BaCaSiS4 [P21/m, No. 11] | HSE06 | calculated smallest direct gap 3.83 eV | calculated electronic band gap Eg with SOC included 3.62 eV
LaAsN2 [P21/c, No. 14] | HSE06 | calculated smallest direct gap 1.88 eV | calculated electronic band gap Eg with SOC included 1.70 eV